DFT results

We ran r2SCAN on Hf2NbC2 (C2/c) and found that its shear modulus is 132 GPa, its Young's modulus of elasticity is 323 GPa, its lateral contraction ratio ν is 0.23, its theoretical density is 10.9 g cm⁻³, its B is 194 GPa and its AU is 0.28.
When V2Ni9Zn (P4/mmm) is calculated with r2SCAN, the shear modulus is 110 GPa, the Young's modulus of elasticity is 283 GPa, the lateral contraction ratio ν is 0.29, the theoretical density is 8.85 g cm⁻³, the B is 224 GPa and the AU is 0.68.
When La3AlVS7 (P63) is calculated with r2SCAN, the shear modulus is 30.0 GPa, the Young's modulus of elasticity is 77.1 GPa, the lateral contraction ratio ν is 0.28, the theoretical density is 4.33 g cm⁻³, the B is 58.2 GPa and the AU is 1.1.
We ran r2SCAN on TiS (P-6m2) and found that its shear modulus is 107 GPa and its Young's modulus of elasticity is 259 GPa.
When CrTa2O6 (P42/mnm) is calculated with r²SCAN+rVV10, the shear modulus is 111 GPa and the Young's modulus of elasticity is 288 GPa.
When Sr5Ca2Mg4O5N4 (R3m) is calculated with r2SCAN, the shear modulus is 69 GPa and the Young's modulus of elasticity is 169 GPa.
When Ba2Sc2O5 (P4/mmm) is calculated with r2SCAN, the shear modulus is 50.5 GPa, the Young's modulus of elasticity is 132 GPa, the lateral contraction ratio ν is 0.31, the theoretical density is 5.23 g cm⁻³, the B is 114 GPa and the AU is 1.8.
When ordered Ga0.25Al0.75P (P3m1) is calculated with r²SCAN+rVV10, the shear modulus is 51 GPa and the Young's modulus of elasticity is 129 GPa.
When Ho2NiAs2 (P63/mmc) is calculated with r2SCAN, the shear modulus is 55.6 GPa, the Young's modulus of elasticity is 142 GPa, the lateral contraction ratio ν is 0.28, the theoretical density is 8.87 g cm⁻³, the B is 104 GPa and the AU is 0.17.
We ran r2SCAN on LiZn3 (P63/mmc) and found that its shear modulus is 47 GPa and its Young's modulus of elasticity is 114 GPa.
We ran r²SCAN+rVV10 on Cs2Te3 (Cmc21) and found that its shear modulus is 7.9 GPa and its Young's modulus of elasticity is 19.8 GPa.
When HfZrTiPd4P4 (Pm) is calculated with r2SCAN, the shear modulus is 68.8 GPa, the Young's modulus of elasticity is 180 GPa, the lateral contraction ratio ν is 0.30, the theoretical density is 8.08 g cm⁻³, the B is 152 GPa and the AU is 0.27.
When Ba4GeN4 (P-1) is calculated with r2SCAN, the shear modulus is 20.2 GPa, the Young's modulus of elasticity is 54.1 GPa, the lateral contraction ratio ν is 0.34, the theoretical density is 6.01 g cm⁻³, the B is 55.1 GPa and the AU is 1.2.
When ZnCoTe3O8 (C2) is calculated with r²SCAN+U, the shear modulus is 25 GPa and the Young's modulus of elasticity is 64 GPa.
We ran r²SCAN+rVV10 on BeSiSb2 (I-42d) and found that its shear modulus is 45 GPa and its Young's modulus of elasticity is 109 GPa.
When La2Mg4CuAu (Amm2) is calculated with r2SCAN, the shear modulus is 26.8 GPa, the Young's modulus of elasticity is 68.7 GPa, the lateral contraction ratio ν is 0.28, the theoretical density is 5.47 g cm⁻³, the B is 51.9 GPa and the AU is 0.70.
We ran r2SCAN on La3Pd2ZnIn3 (P-62m) and found that its shear modulus is 33.7 GPa, its Young's modulus of elasticity is 87.8 GPa, its lateral contraction ratio ν is 0.30, its theoretical density is 7.88 g cm⁻³, its B is 73.5 GPa and its AU is 0.25.
We ran r2SCAN on Mg3HgO2F4 (C2/m) and found that its shear modulus is 20 GPa and its Young's modulus of elasticity is 54 GPa.
When Mg5Re2H12 (R-3m) is calculated with r2SCAN, the shear modulus is 34 GPa and the Young's modulus of elasticity is 87 GPa.
When Y2FeSbO7 (Imma) is calculated with r²SCAN+U, the shear modulus is 103 GPa, the Young's modulus of elasticity is 260 GPa, the lateral contraction ratio ν is 0.27, the theoretical density is 5.79 g cm⁻³, the B is 188 GPa and the AU is 0.03. In experiments on Y2FeSbO7 (pyrochlore, Fd-3m), the density is 5.811 g/cm³ (powder, calculated from X-ray cell).
When Fe5Ge2 (C2/m) is calculated with r2SCAN, the shear modulus is 55 GPa and the Young's modulus of elasticity is 147 GPa.
When DyAl2Si2 (P-3m1) is calculated with r2SCAN, the shear modulus is 47 GPa and the Young's modulus of elasticity is 119 GPa.
When TiP2Se6 (Fdd2) is calculated with r²SCAN+rVV10, the shear modulus is 5.9 GPa, the Young's modulus of elasticity is 15.4 GPa, the lateral contraction ratio ν is 0.30, the theoretical density is 3.86 g cm⁻³, the B is 12.3 GPa and the AU is 9.3.
We ran r²SCAN+rVV10 on RbBi3S5 (Pnma) and found that its shear modulus is 14.8 GPa, its Young's modulus of elasticity is 39.0 GPa, its lateral contraction ratio ν is 0.32, its theoretical density is 5.75 g cm⁻³, its B is 35.4 GPa and its AU is 0.59.